DFT results

| Crystal | Space group | Functional | Cell volume (8 atoms) [Å³] |
|---|---|---|---|
| tetragonal Ru2Co3Au3 | P4mm | GGA-PBEsol | 110.4 |